Calculated properties

orthorhombic Pb2ScVO6 (No. 38) was studied in GGA-PBEsol, where its density equals 7.500 g/cm³, its mean distance to the nearest neighbour equals 1.949 Å, its lattice constant a equals 7.556 Å, its lattice constant b equals 5.849 Å, its lattice constant c equals 6.075 Å and its mean distance from the V site to its 4 nearest neighbours equals 1.741 Å.
tetragonal Ba2RhO4 (No. 139) was studied in r2SCAN meta-GGA, where its density equals 6.86 g/cm³, its energy above competing phases equals 10 meV/atom, its cohesive energy equals 5.13 eV/atom and its states at Fermi level equals 0.40 per eV per atom.
Within GGA-PBE, hexagonal PdPtSi (No. 189) is found to have a density of 12.40 g/cm³, a cohesive energy of 5.32 eV/atom and a states at Fermi level of 0.19 per eV per atom.
Experiment gives Zr3N4 (phase not stated) a density of 5.9 g/cm³. tetragonal Zr3N4 (No. 139) was studied in GGA-PBE, where its density equals 5.92 g/cm³, its energy above competing phases equals 196 meV/atom, its cohesive energy equals 7.01 eV/atom and its states at Fermi level equals 0.22 per eV per atom.
Within vdW-DF3-opt2, orthorhombic CsNb2Te4 (No. 25) is found to have a density of 5.94 g/cm³, an energy above competing phases of 23 meV/atom and a states at Fermi level of 0.57 per eV per atom.
DyMn4O8 (Cm) was studied in r2SCAN meta-GGA, where its density equals 5.80 g/cm³ and its energy above competing phases equals 85 meV/atom.
Within r2SCAN+rVV10, Pt2RhTe4 (R-3m) is found to have a density of 10.20 g/cm³, an energy above competing phases of 21 meV/atom, a cohesive energy of 4.41 eV/atom and a states at Fermi level of 0.61 per eV per atom.
Within GGA-PBE, orthorhombic Li7SnGe (No. 65) is found to have a density of 2.69 g/cm³, an energy above competing phases of 14 meV/atom, a cohesive energy of 2.37 eV/atom and a states at Fermi level of 0.17 per eV per atom.